First-principles data

When RaLaMn2O6 [#123] is calculated with r²SCAN+U, the shear modulus is 100 GPa and the Young's modulus is 250 GPa.
We ran r²SCAN+rVV10 on NaBe6Br13 [#148] and found that its shear modulus is 8 GPa and its Young's modulus is 20 GPa.
When HZO [#14] is calculated with r²SCAN+rVV10, the shear modulus is 103 GPa and the Young's modulus is 268 GPa.
We ran DFT-r2SCAN on TiGe2O6 [#15] and found that its shear modulus is 54 GPa and its Young's modulus is 137 GPa.
When MgZrSb [P4/nmm] is calculated with DFT-r2SCAN, the shear modulus is 43.2 GPa, the Young's modulus is 109 GPa, the Poisson ratio is 0.26, the density is 5.64 g/cm³, the hydrostatic bulk modulus is 74.1 GPa and the universal anisotropy index is 0.29.
When Au6Zn8Ge [R-3] is calculated with DFT-r2SCAN, the shear modulus is 27.0 GPa, the Young's modulus is 74.8 GPa, the Poisson ratio is 0.38, the density is 11.3 g/cm³, the hydrostatic bulk modulus is 108 GPa and the universal anisotropy index is 0.57.
We ran DFT-r2SCAN on YAu8Zn4 [#139] and found that its shear modulus is 22.1 GPa, its Young's modulus is 62.2 GPa, its Poisson ratio is 0.41, its density is 14.2 g/cm³, its hydrostatic bulk modulus is 113 GPa and its universal anisotropy index is 1.4.
When TbSeBr [#59] is calculated with r²SCAN+rVV10, the shear modulus is 17 GPa and the Young's modulus is 42 GPa.
When AuAl16Ti7O40 [#42] is calculated with DFT-r2SCAN, the shear modulus is 101 GPa and the Young's modulus is 259 GPa.
We ran r²SCAN+rVV10 on Sr3YS4 [Cmmm] and found that its shear modulus is 42.6 GPa, its Young's modulus is 105 GPa, its Poisson ratio is 0.23, its density is 3.96 g/cm³, its hydrostatic bulk modulus is 65.0 GPa and its universal anisotropy index is 0.85.
We ran r²SCAN+rVV10 on LiMg [Imma] and found that its shear modulus is 17 GPa and its Young's modulus is 41 GPa.
We ran DFT-r2SCAN on Ba2SrLaO4 [#10] and found that its shear modulus is 48.5 GPa, its Young's modulus is 124 GPa, its Poisson ratio is 0.28, its density is 6.19 g/cm³, its hydrostatic bulk modulus is 91.9 GPa and its universal anisotropy index is 0.06.
When ZrPd2Zn3 [#191] is calculated with DFT-r2SCAN, the shear modulus is 55.4 GPa, the Young's modulus is 147 GPa, the Poisson ratio is 0.33, the density is 8.73 g/cm³, the hydrostatic bulk modulus is 144 GPa and the universal anisotropy index is 0.11.
We ran DFT-r2SCAN on Mg3ScS4 [#65] and found that its shear modulus is 51.0 GPa, its Young's modulus is 125 GPa, its Poisson ratio is 0.23, its density is 2.87 g/cm³, its hydrostatic bulk modulus is 76.4 GPa and its universal anisotropy index is 0.13.
When ZrTi3CrMn3Fe4 [Pm] is calculated with DFT-r2SCAN, the shear modulus is 82 GPa and the Young's modulus is 195 GPa.
We ran DFT-r2SCAN on ZrIr4Zn2Ge [#123] and found that its shear modulus is 86.1 GPa, its Young's modulus is 230 GPa, its Poisson ratio is 0.34, its density is 15.1 g/cm³, its hydrostatic bulk modulus is 233 GPa and its universal anisotropy index is 0.63.